Calculations on orthorhombic ordered Cs0.5Li0.5GdO2 (Cmcm, no. 63) with r2SCAN yield a cell volume per atom of 15.8 A^3/atom.

Calculations on hexagonal Cu4PdLa (P-6m2, no. 187) with r2SCAN yield an interband contribution to ε_2 at 0.5 eV of 120, an interband contribution to ε_2 at 0.75 eV of 76, an interband contribution to ε_2 at 1 eV of 37, an interband contribution to ε_2 at 1.25 eV of 21, an interband contribution to ε_2 at 1.5 eV of 13 and an interband contribution to ε_2 at 2 eV of 12.

As measured, Sr2FeReO6 (I4/m) has a saturation moment per atom of 0.26 μB (double perovskite, 4.2 K, at 5 T). Calculations on tetragonal SFRO (I4/m, no. 87) with r2SCAN yield a saturation magnetization of 0.29 T and a spin polarization at the Fermi level of -100 %.

With r2SCAN, we obtain for orthorhombic ordered Zr0.5Ti0.5 (Pmma, no. 51) a ΔE_f of 0.05 eV atom⁻¹.

Calculations on orthorhombic Ga2Zn5Ca (Immm, no. 71) with r2SCAN yield a reflectance trough wavelength of 560 nm and a dip reflectance of 54 %.

With r2SCAN with HSE06 band edges, we obtain for Sm on Sr's site in SrWO4 (P4/nbm) (remark: further charges may be stable) a number of unpaired electrons outside 4f shells in charge state +1 of 0.00 and a number of unpaired electrons outside 4f shells in charge state 0 of 1.

With r2SCAN, we obtain for tetragonal InRuSc2 (P4/mmm, no. 123) a NN Sc–Ru separation of 2.78 angstrom and a NN Sc–In separation of 3.10 angstrom.

With r2SCAN, we obtain for orthorhombic Al3Ru4P (Pmmm, no. 47) a ΔE_f of -0.70 eV atom⁻¹.

Calculations on tetragonal HgBaBr4 (I4_1/a, no. 88) with r2SCAN+rVV10 yield a conduction-band density-of-states effective mass of 0.44 m_e, an effective density of states at the conduction band edge at room temperature of 7.4e+18 per cm³, an energy difference between the first and second conduction bands of 0.90 eV, an effective mass of holes of 3.0 m_e, a hole density-of-states effective mass of 6.8 m_e and an effective density of states in the valence band at room temperature of 4.4e+20 per cm³.

Calculations on Ti2VIr2CuAl2 (P-4m2) with r2SCAN yield a 3d-projected electron count per Cu site in the occupied bands of 9.7, a Cu 3d-band center vs. E_F (occupied states) of -3.42 eV, a 3p-projected electron count per Al site in the occupied bands of 2.6 and an Al 3p-band center vs. E_F (occupied states) of -3.56 eV.

With r2SCAN+rVV10, we obtain for BiThNSe2 (P4/nmm) a cell volume per atom of 24.8 A^3/atom.

With PBEsol, we obtain for monoclinic Mg3BeTe4 (Cm, no. 8) (-1% uniaxial strain along [010]) an E_strain of 0.417 meV atom⁻¹ and a tension-positive uniaxial stress of -0.445 GPa.

With r2SCAN+rVV10 with HSE06 band edges, we obtain for the point defect Sb_Ga in monoclinic Al2GaSb3 (Cc, no. 9) (remark: further charges may be stable) a number of singly occupied orbitals in the +2 charge state of 0.00, a number of singly occupied orbitals in the +1 charge state of 1 and a number of singly occupied orbitals in the 0 charge state of 0.00.

With rVV10+SOC, we obtain for NiPt4 (C2/m) a net spin moment of 0.26 Bohr magnetons per atom.

With HSE06, we obtain for orthorhombic ZnRhMg (Amm2, no. 38) a bulk modulus K of 116 GPa.

With r2SCAN, we obtain for tetragonal AgRuZrSc (P4mm, no. 99) a main component V_zz of the EFG tensor at Ag of -0.85 ×10²¹ V/m² and an EFG asymmetry parameter η at the Ag site of 0.00.